DFT results

We ran DFT (PBEsol) on Pd₂SnTh₂ in Cmmm and found that its net magnetization is 0.00 μB/atom.

We ran DFT (r2SCAN) on Na2CaHfF8 in I-4 and found that its theoretical band gap is 7.73 eV.

When LiMn2F5 in Cmcm is calculated with PBEsol+DMFT at 600 K, the magnetic-ion PDOS normalized to the total DOS at the poorer DMFT gap edge (0 when the gap is absent or determined by a wide band) is 0.0 % and the mean long-time local moment on manganese in dynamical mean-field theory is 4.9 μB.

When Ga2PAs in P3m1 is calculated with DFT (PBE) (remark: doubtful), the static relative permittivity is 14.3.

When a sheet of In2SeS in P3m1 (3 layers) is calculated with PET-MAD-S 1.6+D3(BJ) (machine-learned potential), the cleavage energy is 0.30 J m⁻².

When a Na atom occupying a Hf lattice site (Na(Hf)) (site 1 of 2) in Hf₂NbSi₈Ti₅ in Pmm2 (1 in every 4 substituted) is calculated with PET-OMat-S (machine-learned potential), the substitution energy is 2.42 eV.

When Rh₂Te in Pnma is calculated with DFT (r2SCAN), the ρ is 10.95 g/cm^3, the E_coh is 4.56 eV/atom and the total density of states (TDOS) at E_F is 0.26 per eV per atom.

When MgCl2 (R-3m) is measured, the formation enthalpy is -151 kcal/mol. We ran r2SCAN+rVV10 on magnesium dichloride in I4̄2d and found that its ΔE_f is -2.10 eV/atom.